DFT results

With derived from diffusion Monte Carlo on cohesion (with LDA's fixed nodes) and from the RPA on formation and cohesion (on r2SCAN's orbitals), we obtain for BeB$_{2}$C$_{2}$ [Cc] a shortfall of the RPA's cohesive energy of 0.40 eV per atom.